DFT results

Ca6AsN2Br3 in C2/m by r2SCAN + SOC → r2SCAN Eg w/ SOC 2.33 eV
La4 S3 Te2 in #64 by r2SCAN+rVV10 → average Bader volume of La 22.7 Å3, average Bader volume of Te 39.0 Å3, average Bader volume of S 27.2 Å3
O4 Sn1 V1 in #12 by DFT (r2SCAN) → largest atomic magnetic moment 0.87 μB, saturation magnetic polarisation Js 0.17 T, FM stabilisation energy against the most favourable competing order 10 meV per magnetic atom
C1 N1 Ta2 in #36, (110)-oriented surface, 4.1 Å film by HISS → D(E) averaged from about 0.2 eV below to about 0.2 eV above EF 0.458 states/eV per atom
K4 Np3 S8 Zr1 in #166 by r2SCAN+rVV10 → density of states at the Fermi level with spin-orbit coupling 0.36 per eV per atom
Mn2 O14 Pr3 Sb3 in #166 by r2SCAN+U (remark: 4f levels left out; 4f moments left out) → pressure derivative of the band gap 5.4 meV/GPa, computed change in band gap per unit volumetric strain -0.90 eV, computed derivative of the smallest direct gap with respect to ln V -0.90 eV, volume dependence of the magnetic moment, ∂ln m/∂ln V 0.03, bulk modulus of elasticity 168 GPa
B1 Ga2 In1 Sb4 in #6 by DFT (r2SCAN) → minimum optical phonon frequency ω_min at the Γ point (imaginary modes negative) 34.97 1/cm
Ca1 I1 O6 Tl1 in #149 by r2SCAN+D3(BJ)-ATM → computed energy gap 2.2 eV
La2 Mg1 S6 Si1 in #148 by hybrid DFT (HSE06) → computed energy gap 2.2 eV
Mg1 O6 Ta2 in #60, nitrogen substitutional on oxygen, site 8d at 0.24 0.37 0.42 by r2SCAN with HSE06 band edges → unpaired-electron count n_unp at a net charge of +2 1, unpaired-electron count n_unp at a net charge of +1 0.00, unpaired-electron count n_unp at a net charge of 0 1, unpaired-electron count n_unp at a net charge of -1 0.00
Ba3SbTe in P3m1 by vdW-DF3-opt2 → sliding energy barrier 1.02 meV Å⁻², sliding barrier ΔE_slide (larger value if there are two inequivalent gaps) 1.02 meV Å⁻²
La1 S1 Se1 Tl1 in #160, (11-20)-oriented surface, 8.6 Å film by rMS-RPBEl → computed Eg^dir 2.413 eV
Al1 Ir3 V2 in #123, (110)-oriented surface, 3.9 Å film by r2SCAN+SOC → workfunction 4.9 eV
ferroelectric orthorhombic ZrO2, (110)-oriented surface, 2 O termination above O, from the bulk band edges by DFT (r2SCAN) → surface EA 1.8 eV; vs lab value: ZrO2 (phase not stated): surface electron affinity 2.07 eV
beta-TiBr3 by r2SCAN+U+rVV10 → u_rms of Ti along c at 298 K 0.117 Å, r.m.s. amplitude of thermal vibration of Ti transverse to the c-axis at T = 298 K 0.149 Å, u_rms of Br along c at 298 K 0.139 Å, r.m.s. amplitude of thermal vibration of Br transverse to the c-axis at T = 298 K 0.167 Å
tetragonal NdVO4 by DFT (r2SCAN) (remark: 4f levels left out) → computed energy gap 3.4 eV; vs lab value: optical gap 3.72 eV (zircon, single crystal, 298 K, direct, from Urbach-edge fit, optical absorption)